Computed values

r2SCAN meta-GGA predicts that ordered IrGe0.5Si0.5 [P21/c, #14] has a nearest neighbours (Ir–Si) of 2.37 Å and a nearest neighbours (Ir–Ge) of 2.51 Å.

r2SCAN meta-GGA gives Li2Al(CO3)(PO4) [P21/m, #11] a nearest neighbours (C–O) of 1.25 Å, a nearest neighbours (P–O) of 1.52 Å, a nearest neighbours (Al–O) of 1.83 Å and a nearest neighbours (Li–O) of 1.96 Å.